DFT results

## Sr₅Co₂N₄ (P4/ncc, #130)
r2SCAN shifted to the HSE06 gap results
calculated onset energy in excess of the band gap E_g: 0.07 eV
direct-transition absorption onset at α = 10 × 10⁴ cm⁻¹: 1.79 eV
direct optical absorption coefficient α at λ = 589 nm: 17 per μm
limiting efficiency of a 0.5-micrometre-thick solar cell based on the direct absorption spectrum: 30.0 %

## V2Mo5 (C2/m)
PBEsol results
formation energy from the elements: -0.11 eV atom⁻¹

## Mg₂Pb (Fm-3m, #225)
PBE0 results
effective isotropic shear modulus μ: 32.2 GPa
isotropic Young's modulus: 77.0 GPa
isotropic Poisson ratio ν: 0.197
C11: 79.2 GPa
C12: 23.9 GPa
C13: 23.9 GPa
expt.: shear modulus 28.4 GPa (Voigt average from measured stiffnesses), Young's modulus 68.2 GPa, Poisson's ratio 0.21, C11 71.7 GPa, C12 22.1 GPa

## Sc5GeTe4 (I4/m)
r2SCAN results
average volume per atom: 24.7 A^3/atom

## B3 BeTe(110) grown on tetragonal AlInAs₂(112) [zincblende (110)]
r2SCAN+rVV10 with HSE06 band edges results
remark: not checked against measurements
valence band offset E_v(film) − E_v(substrate): -0.25 eV
conduction band offset E_c(film) − E_c(substrate): 0.74 eV

## delafossite CuInO₂ (R-3m, #166)
r2SCAN results
incompressibility: 141 GPa

## Ca₃(SeO₄)(TeO₃)₂ (P2₁, #4)
r2SCAN results
average volume of calcium atoms by Bader partitioning: 12.3 Å3
average volume of tellurium atoms by Bader partitioning: 21.0 Å3
average volume of selenium atoms by Bader partitioning: 8.2 Å3
average volume of oxygen atoms by Bader partitioning: 16.3 Å3

## CaC2-type BaO₂, K_Ba
the study of a defect (r2SCAN, against HSE06's band edges, with one trapped carrier's self-interaction removed) results
ΔH_f of the defect at E_F = E_VBM + E_g/2 in its most favorable growth limit: -0.38 eV

## Pb₂Al₂O₅ (Immm, #71)
GW (G0W0 from HSE06) results
calculated electronic band gap: 3.85 eV

## Al₄(P₂S₆)₃ (C2, #5), As_S, Wyckoff 4c, x = 0.08, y = 0.18, z = 0.23
r2SCAN+rVV10 with HSE06 band edges results
(+1/0) defect level above the top of the valence band: 1.11 eV
(+1/0) defect level below the bottom of the conduction band: 2.10 eV
(0/-1) defect level above the top of the valence band: 1.28 eV
(0/-1) defect level below the bottom of the conduction band: 1.93 eV

## ScZr₂In (I4/mmm, #139)
r2SCAN results
modulus of the zirconium nuclear quadrupole coupling e²Qq/h: 5.68 MHz
highest zero-field quadrupole resonance frequency of the Zr nuclei: 1.70 MHz
principal EFG component V_zz at the In site: 1.84 ×10²¹ V/m²
quadrupole asymmetry parameter for indium: 0.00
modulus of the indium nuclear quadrupole coupling e²Qq/h: 34.4 MHz
highest zero-field quadrupole resonance frequency of the In nuclei: 5.73 MHz

## V₅W₂Fe (I4/mmm, #139)
r2SCAN results
DOS at the Fermi level (SOC included): 0.70 per eV per atom
SOC-corrected cohesive energy: 5.41 eV atom⁻¹

## PdInIrO₆ (P-31c, #163)
r2SCAN results
second-order elastic constant C11: 304 GPa
second-order elastic constant C12: 162 GPa
second-order elastic constant C13: 134 GPa
second-order elastic constant C33: 185 GPa
second-order elastic constant C44: 78.8 GPa
second-order elastic constant C15: -2.0 GPa

## SrAg₂P₄O₁₂ (P4/nbm, #125)
r2SCAN + SOC results
valence-band spin splitting: 0.00 meV
valence-band spin-splitting strength α_v: 0.00 eV Å
conduction-electron spin splitting: 0.00 meV
conduction band spin splitting parameter α_c: 0.00 eV Å

## MnInTiSe₃ (P2₁/m, #11)
r2SCAN results
principal EFG component V_zz at the Mn site: 3.75 ×10²¹ V/m²
quadrupole asymmetry parameter for manganese: 0.59
modulus of the manganese nuclear quadrupole coupling e²Qq/h: 29.9 MHz
highest zero-field quadrupole resonance frequency of the Mn nuclei: 8.47 MHz
principal EFG component V_zz at the In site: -2.77 ×10²¹ V/m²
quadrupole asymmetry parameter for indium: 0.71

## NaNpP₂O₇ (C2, #5)
r2SCAN results
calculated minimum vertical gap between the valence and conduction bands: 1.81 eV

## C₆H₁₄F₂N₂O₁₀Sn₂ (P-1, #2)
r2SCAN+rVV10 results
remark: doubtful
electron effective mass m*: 3.21 m_e

## monolayer SnSe2 on 1T-TaS2
r2SCAN+rVV10 with HSE06 band edges results
remark: this method failed a lab check: a barrier's change between two contacts, against spectra
Schottky barrier Φ_n: 0.289 eV
Schottky barrier Φ_p: 1.146 eV

## V6MoMn5 (Immm)
r2SCAN results
magnetic moment on the molybdenum atom: 0.74 μ_B

## Hf₃ScP₄ (P3m1, #156)
r2SCAN results
min. optical phonon freq. at Γ (imag. as negative): 82.38 cm^-1

## TaNi₂Pd (Pmmn, #59)
PBEsol+DMFT results
long-time d-shell moment in the paramagnet (maximum over sites): 0.069 μ_B
largest instantaneous d-shell magnetic moment: 1.031 μ_B
quasiparticle mass enhancement: 1.201

## Gd₃U₂O₁₀ (Cm, #8)
r2SCAN+U shifted to the HSE06 gap results
long-wavelength index of refraction: 2.30
high-frequency dielectric constant: 5.30
refractive index at 589 nm: 2.50
optical anisotropy Δn in the long-wavelength limit: 0.052
optical birefringence at 589 nm: 0.274
direct-transition absorption onset at α = 1 × 10⁴ cm⁻¹: 2.42 eV

## Pd6SbTe2 (I4mm), at 5 GPa
r2SCAN results
electronic density of states near the Fermi level (within about 0.2 eV): 0.506 states/eV per atom

## Sc6Rh7Al16 (Fm-3m)
r2SCAN results
average vibrational frequency of the scandium atoms: 180 cm^-1
average vibrational frequency of the rhodium atoms: 144 cm^-1
average vibrational frequency of the aluminum atoms: 286 cm^-1

## ZnRuTeO₆ (P4₂nm, #102)
r2SCAN results
rms atomic displacement of zinc per Cartesian direction at 298 K: 0.070 Å
rms atomic displacement of ruthenium per Cartesian direction at 298 K: 0.050 Å
rms atomic displacement of tellurium per Cartesian direction at 298 K: 0.050 Å
rms atomic displacement of oxygen per Cartesian direction at 298 K: 0.073 Å

## Ge₃P₄ (P-43m, #215)
PET-OMAD-S (machine-learned potential) results
Hill shear modulus: 41.13 GPa
aggregate Young's modulus Y (VRH): 101.4 GPa
C11: 101.4 GPa
C12: 43.92 GPa
C44: 52.30 GPa
isotropic Poisson ratio (VRH): 0.232

## CsLiSnAs2 (C2/m)
HSE06 results
calculated minimum vertical gap between the valence and conduction bands: 0.77 eV
calculated electronic band gap E_g with SOC included: 0.72 eV
calculated E_g^dir (with SOC): 0.72 eV

## CrNi₄ (I4/m, #87)
r2SCAN+rVV10 results
electronic density of states near the Fermi level (within about 0.4 eV): 1.290 states/eV per atom

## VPd₂Cu₂ (C2/m, #12)
r2SCAN results
average volume of vanadium atoms by Bader partitioning: 10.0 Å3
average volume of palladium atoms by Bader partitioning: 16.3 Å3
average volume of copper atoms by Bader partitioning: 12.0 Å3

## TiAg₄ (I4/m, #87)
r2SCAN results
d(log moment)/d(log volume): 2.07
inverse volume compressibility: 110 GPa

## Ca3V2Si4O14 (C2/c)
r2SCAN+U results
electron effective mass along the c axis: 4.3 m_e

## Ag₃RuCl₈ (C222, #21)
r2SCAN+rVV10 results
magnetic moment per atom: 0.19 μ_B/atom